| formula | space group | method | result |
|---|---|---|---|
| Ag2Cu | P63/mmc | hybrid DFT (HSE06) | unit cell volume (Z = 2) 96.05 Å³ |
| Hf3 O8 V1 | P-4m2 | MACE-MPA-0 (machine-learned potential) | unit cell volume 130.6 Å³; number of formula units Z 1 |
| Al3 As1 In4 Sb6 | R3m | r2SCAN+D3(BJ)-ATM | unit cell volume (hexagonal axes) 1315 Å³; number of formula units Z 3 |
| Pd2CuSn4 | R-3m | HSE12 | unit cell volume (hexagonal axes, Z = 3) 434.0 Å³ |
| LiYSTe | P3m1 | LDA+SOC | unit cell volume (4 atoms) 99.59 Å³ |
| rock-salt BaO | Fm-3m | DFT (r2SCAN) | unit cell volume (Z = 4) 170.4 Å³ |
| In1 Mg1 Na1 O12 S3 | R3c | DFT (r2SCAN) | unit cell volume (hexagonal axes, 108 atoms) 1455 Å³ |
| As1 Be1 Zr2 | P2_1/m | DFT (r2SCAN) | unit cell volume 136.2 Å³; number of formula units Z 2 |
| C15 YIr2 | Fd-3m | DFT-PBE | unit cell volume (Z = 8) 435.6 Å³ |
| Lu1 Zr3 | P4/mmm | DFT (r2SCAN) | unit cell volume 98.75 Å³; number of atoms in the cell 4 |
| Al3 C1 Nb5 | P6_3/mcm | DFT (r2SCAN) | unit cell volume 282.3 Å³; number of formula units Z 2 |
| B1 C1 Cu1 Y1 | P4/nmm | SevenNet-0 (machine-learned potential) | unit cell volume (8 atoms) 101.5 Å³ |